Task: estimate the r2SCAN meta-GGA result for the zirconium silver nitride Zr2AgN in #63.
Answer: energy above hull 0.0 meV/atom, cohesive energy 5.81 eV/atom, states at Fermi level 0.36 per eV per atom, unenhanced Sommerfeld coefficient 3.36 mJ/(mol K²) and density 7.78 g/cm³

Q: What does r2SCAN meta-GGA give for intermetallic MgTaPd6 in #123?
A: The energy above hull is 8 meV/atom, the cohesive energy is 4.83 eV/atom, the states at Fermi level is 0.36 per eV per atom, the unenhanced Sommerfeld coefficient is 6.80 mJ/(mol K²), the density is 11.53 g/cm³ and the formation energy with spin-orbit coupling is -0.547 eV/atom.

Q: What does r2SCAN meta-GGA give for Ac3N5P in #140?
A: The energy above hull is 0.0 meV/atom, the cohesive energy is 5.51 eV/atom, the states at Fermi level is 0.30 per eV per atom, the unenhanced Sommerfeld coefficient is 6.39 mJ/(mol K²), the density is 9.09 g/cm³ and the formation energy with spin-orbit coupling is -1.302 eV/atom.

Task: estimate the r2SCAN meta-GGA result for intermetallic Pd5AuSn3 in #193.
Answer: energy above hull 22 meV/atom, cohesive energy 4.19 eV/atom, states at Fermi level 0.28 per eV per atom, unenhanced Sommerfeld coefficient 5.94 mJ/(mol K²), density 11.67 g/cm³ and formation energy with spin-orbit coupling -0.437 eV/atom

Q: What does PBEsol+DMFT give for the yttrium palladium arsenide YPd2As2 in #164?
A: The electronic heat capacity coefficient γ is 6.940 mJ/(mol K²).

Task: estimate the r2SCAN, harmonic result for Sc5PS4 in Immm.
Answer: ratio of the lowest phonon gap's upper edge to its lower (1 if there is no gap) by r2SCAN 1.25, zero-point energy by r2SCAN 42.5 meV per atom and vibrational entropy at 298 K by r2SCAN 259 J/(mol K)

Task: estimate the a learned potential, harmonic, on a structure that the potential relaxed and DFT didn't result for Cu3Li2Na3O12Ti4 in #189.
Answer: ratio of the lowest phonon gap's upper edge to its lower (1 if there is no gap) by a learned potential 1, zero-point energy by a learned potential 65.7 meV per atom and vibrational entropy at 298 K by a learned potential 463 J/(mol K)

Q: What does r2SCAN meta-GGA give for Ag6O8SeSi in #141?
A: The vibrational entropy (50 K) is 67 J/(mol K), the vibrational entropy (100 K) is 174 J/(mol K), the vibrational entropy (200 K) is 336 J/(mol K), the vibrational entropy (298 K) is 454 J/(mol K), the vibrational entropy (600 K) is 698 J/(mol K) and the vibrational entropy (1000 K) is 893 J/(mol K).

Task: estimate the r2SCAN meta-GGA result for CuIn3P2S2 in #115.
Answer: vibrational entropy (50 K) 37.6 J/(mol K), vibrational entropy (100 K) 96.8 J/(mol K), vibrational entropy (200 K) 193.6 J/(mol K), vibrational entropy (298 K) 263.2 J/(mol K), vibrational entropy (600 K) 396.0 J/(mol K) and vibrational entropy (1000 K) 496.0 J/(mol K)

Q: What does r2SCAN+rVV10 give for melt-quenched amorphous Hf0.7Ta0.12Zr0.1La0.08O2.02 (remark: a learned potential made the glass)?
A: The vibrational entropy at 300 K is 2.47 k_B per atom and the zero-point energy is 67.2 meV/atom.

Q: What does PBEsol+DMFT give for the (100) facet of intermetallic FeIr2 in #12 (14.0 Å film) (remark: not the ground state)?
A: The electronic heat capacity coefficient γ is 23.496 mJ/(mol K²).

Task: estimate the r2SCAN meta-GGA result for intermetallic NaSrPd4 in #216.
Answer: energy above hull 0.0 meV/atom, cohesive energy 3.69 eV/atom, states at Fermi level 0.42 per eV per atom, unenhanced Sommerfeld coefficient 5.88 mJ/(mol K²) and density 7.82 g/cm³